Task: estimate the r²SCAN with HSE06 band edges result for F(O) in MoDyO4Cl in C2/m, #12 (crystallographic position 8j, x/a = 0.2, y/b = 0.31, z/c = 0.15) (remark: 4f levels left out).
Answer: charge-state transition level (+1/0) referenced to the VBM 2.67 eV and charge-state transition level (+1/0) under the CBM 1.13 eV

Task: estimate the r²SCAN result for Zn3Hf in Pm-3m, #221.
Answer: single-crystal elastic constant C11 130 GPa, single-crystal elastic constant C12 104 GPa and single-crystal elastic constant C44 83.6 GPa